First-principles data

Ag2Cu3F8 (C2/m) was studied in r2SCAN, where its electron density-of-states effective mass equals 18 m_0, its effective conduction band density of states (300 K) equals 1.9e+21 cm^-3, its ΔE to next CB (same spin) equals 0.00 eV, its energy distance to the bottom of the conduction band of opposite spin equals 1.08 eV, its effective hole mass equals 2.4 m_0 and its hole DOS effective mass equals 2.7 m_0. Within HSE06, Zr₃AsSe₃ (#214) is found to have a computed VBM–CBM gap of 0.12 eV. Within r2SCAN, Sr₂RhHfO₆ (#12) is found to have a site magnetic moment (max.) of 0.50 Bohr magnetons, a J_s of 0.09 T and an energy change from FM to the most stable non-FM ordering of 34 meV per magnetic atom. Within HSE06+D3, AlTeBr (#61) is found to have a computed VBM–CBM gap of 3.86 eV. Within r2SCAN, PtAg₂Au₆ (#12) is found to have an unscreened free-carrier plasma energy ħω_p of 7.28 eV, a lowest principal unscreened plasma frequency of 6.67 eV, a −ε_1/ε_2 at 633 nm of 1.0, a percentage of solar radiation absorbed by an opaque slab of 26 %, a fraction of daylight transmitted by a 10-nm-thick film of 38 % and a width of the energy range where the principal components of Re ε differ in sign of 0.00 eV. FeS6F2 (P-1) (spins alternating (001) planes) was studied in rev-vdW-DF2, where its magnetic moment per atom equals 0.00 μB/atom. Within PBEsol, SrWO₄ (#141) (at the lattice parameters of BaWO₄) is found to have an elastic stiffness constant C33 of 81.19 GPa, an elastic stiffness constant C44 of 16.69 GPa, a Poisson's ratio (Voigt–Reuss–Hill average) of 0.261, a polycrystalline P-wave velocity of 3.256 km/s, a polycrystalline shear wave velocity of 1.853 km/s and a θ_D from the mean sound velocity of 230.0 K. HoScS₃ (#62) was studied in r2SCAN, where its electron effective mass along c equals 0.84 m_0, its b-axis electron effective mass equals 1.2 m_0 and its electron effective mass m_e* along the a direction equals 2.0 m_0.